Simulation summary

1. Gd3InN in Pm-3m, No. 221: r2SCAN meta-GGA (remark: metallic, and in good metals electrons carry most of the heat) B/G 1.44, speed of longitudinal sound waves 4.40 km s⁻¹, sound velocity vT (shear mode) 2.64 km s⁻¹, average sound velocity 2.92 km s⁻¹, T_Debye 305 K, glass limit of κ_lat 0.66 W/(m K)
2. Sc4C7 in P21/c, No. 14: r2SCAN meta-GGA (remark: metallic, and in good metals electrons carry most of the heat) B/G 1.62, speed of longitudinal sound waves 8.67 km s⁻¹, sound velocity vT (shear mode) 5.04 km s⁻¹, average sound velocity 5.60 km s⁻¹, T_Debye 731 K, glass limit of κ_lat 2.0 W/(m K)
3. Hf4InAl in C2/m, No. 12: r2SCAN meta-GGA (remark: metallic, and in good metals electrons carry most of the heat) B/G 2.01, speed of longitudinal sound waves 4.05 km s⁻¹, sound velocity vT (shear mode) 2.21 km s⁻¹, average sound velocity 2.47 km s⁻¹, T_Debye 267 K, glass limit of κ_lat 0.62 W/(m K)
4. InGa2AlS6 in C2/c: r2SCAN meta-GGA B/G 2.15, speed of longitudinal sound waves 5.64 km s⁻¹, sound velocity vT (shear mode) 3.03 km s⁻¹, average sound velocity 3.38 km s⁻¹, T_Debye 368 K, glass limit of κ_lat 0.87 W/(m K)